First-principles data

cubic Cu3Sn4O12 [Im-3] was studied in DFT-r2SCAN, where its Curie temperature equals 18 K, its mean field temperature equals 23 K, its Curie Weiss temperature equals 23 K and its magnon bandwidth equals 56 meV.
tetragonal Ni2Ag2SnSb [P4mm] was studied in MACE-MPA-0 (machine-learned potential) (remark: without LO-TO splitting), where its highest zone-center phonon frequency equals 188 cm-1.
Within r2SCAN+U, monoclinic KNi2(SeO4)2(OH)·H2O [Cm] is found to have an energy above hull of 0.0 meV/atom and a density of 3.92 g/cm³.
triclinic LiCr(PO4)(OH) [P-1] was studied in r2SCAN+U shifted to the HSE06 gap, where its onset of direct absorption at 1 per μm equals 5.07 eV, its computed onset above band gap equals 0.28 eV, its onset of direct absorption at 10 per μm equals 5.46 eV, its direct absorption at 589 nm equals 0.00 per μm and its efficiency of an ideal solar cell 0.5 μm thick by direct absorption equals 0.0 %.
Pb5Zr3Ti2O15 [R3m] was studied in DFT-r2SCAN, where its powder d equals 8.10 pm/V, its largest d with pump and harmonic polarised alike equals 12.5 pm/V and its Miller ratio equals 0.068 pm/V.
orthorhombic TiNi4Zn3 [Pmma] was studied in DFT-r2SCAN, where its mean Bader charge (Ti) equals 1.40 e, its mean Bader charge (Ni) equals -0.46 e and its mean Bader charge (Zn) equals 0.15 e.
Within DFT-HSE06, Mg on Ga's site next to O on P's site in zinc-blende GaP [F-43m] is found to have a net spin moment (charge 0) of 0 μB, a net spin moment (charge -1) of 1 μB and a net spin moment (charge -2) of 0 μB.
Within DFT-r2SCAN, tetragonal NiAuZn6 [P4/mmm] is found to have a resistivity times mean free path along worst axis of 12.1 ×10⁻¹⁶ Ω m².
tetragonal Cs2MnCl4Br2 [I4/mmm] was studied in DFT-PBEsol, where its lowest optical phonon at the zone centre (negative if imaginary) equals 43.28 cm⁻¹.
Within r2SCAN+rVV10, orthorhombic BaGdCuTe3 [Cmcm] is found to have a distance to the next valence band of its spin of 0.02 eV.
Within DFT-r2SCAN, tetragonal Ni6AlGe(113) surface [P4/mmm] is found to have a work function of 4.67 eV.
Within r2SCAN+rVV10, amorphous 36.1Al2O3·31.9Y2O3·31.9HfO2 (remark: a learned potential made the glass) is found to have a Cahill-Pohl minimum thermal conductivity at 300 K of 1.0 W/(m K), a Cahill-Pohl minimum thermal conductivity at high temperature of 1.2 W/(m K), a longitudinal speed of sound of 5.75 km/s and a transverse speed of sound of 3.00 km/s.
amorphous 33.3Ga2O3·40GeO2·26.7WO3 was studied in r2SCAN+rVV10 (remark: a learned potential made the glass), where its mean Born charge (Ga) equals 3.13 e, its mean Born charge (Ge) equals 3.38 e, its mean Born charge (O) equals -1.83 e and its mean Born charge (W) equals 4.88 e.
Within HSE06 + SOC, AlAs0.75P0.25/MgS, pseudomorphic on Ge(110) (remark: this method failed a lab check: barrier for electrons) is found to have an electron barrier from the first layer into the second of 0.296 eV.
MgCu6Ga6 [Immm] was studied in DFT-r2SCAN, where its volume equals 14.1 Å³/atom.
Ga2RuO5 [P-1] was studied in DFT-r2SCAN, where its volume equals 11.1 Å³/atom.